compound, symmetry, method, remark, result
Cu3AgPO2, P1, r2SCAN+rVV10, the magnetic order is undecided, maximum local magnetic moment 0.72 μ_B; μ_0M_s 0.00 T; Fermi-level spin polarization magnitude 0.00 %; energy of the lowest non-ferromagnetic order relative to the ferromagnetic state -1 meV per magnetic atom
Pb9Mn3O16, P-4n2, r2SCAN+U, -, maximum local magnetic moment 2.68 μ_B; μ_0M_s 0.00 T; energy of the lowest non-ferromagnetic order relative to the ferromagnetic state -1 meV per magnetic atom
YMg3Zr4, P4mm, DFT-r2SCAN, the magnetic order is undecided, maximum local magnetic moment 0.29 μ_B; μ_0M_s 0.11 T; Fermi-level spin polarization magnitude 10 %; energy of the lowest non-ferromagnetic order relative to the ferromagnetic state -0.1 meV per magnetic atom
TiRuO4, I41md, r2SCAN+U, -, maximum local magnetic moment 1.14 μ_B; μ_0M_s 0.00 T; energy of the lowest non-ferromagnetic order relative to the ferromagnetic state -95 meV per magnetic atom
SmCr2Si2, P4/mmm, DFT-r2SCAN, 4f moments left out, maximum local magnetic moment 3.01 μ_B; μ_0M_s 0.00 T; Fermi-level spin polarization magnitude 0.00 %; energy of the lowest non-ferromagnetic order relative to the ferromagnetic state -295 meV per magnetic atom
Th7UCo4Si10, Amm2, DFT-r2SCAN, the magnetic order is undecided, maximum local magnetic moment 2.20 μ_B; μ_0M_s 0.04 T; Fermi-level spin polarization magnitude 19 %; energy of the lowest non-ferromagnetic order relative to the ferromagnetic state 3 meV per magnetic atom
Li2Lu3Si3, Cmcm, DFT-r2SCAN, -, maximum local magnetic moment 0.14 μ_B; μ_0M_s 0.07 T; Fermi-level spin polarization magnitude 24 %; energy of the lowest non-ferromagnetic order relative to the ferromagnetic state 29 meV per magnetic atom
Co3CdN, Pm-3m, DFT-r2SCAN, -, maximum local magnetic moment 1.25 μ_B; μ_0M_s 0.78 T; Fermi-level spin polarization magnitude 49 %; energy of the lowest non-ferromagnetic order relative to the ferromagnetic state 46 meV per magnetic atom
MgRhBi, I4/mmm, r2SCAN+rVV10, -, maximum local magnetic moment 0.40 μ_B; μ_0M_s 0.00 T; Fermi-level spin polarization magnitude 0.00 %; energy of the lowest non-ferromagnetic order relative to the ferromagnetic state -10 meV per magnetic atom
Mn2ScO5, Cmcm, DFT-r2SCAN, -, maximum local magnetic moment 2.90 μ_B; μ_0M_s 0.00 T; Fermi-level spin polarization magnitude 0.00 %; energy of the lowest non-ferromagnetic order relative to the ferromagnetic state -39 meV per magnetic atom
PrCo2Ge2, I4/mmm, DFT-r2SCAN, 4f moments left out, maximum local magnetic moment 1.12 μ_B; μ_0M_s 0.00 T; Fermi-level spin polarization magnitude 0.00 %; energy of the lowest non-ferromagnetic order relative to the ferromagnetic state -30 meV per magnetic atom
HfFe2Si2, Pbcm, DFT-r2SCAN, -, maximum local magnetic moment 2.11 μ_B; μ_0M_s 0.00 T; Fermi-level spin polarization magnitude 0.00 %; energy of the lowest non-ferromagnetic order relative to the ferromagnetic state -57 meV per magnetic atom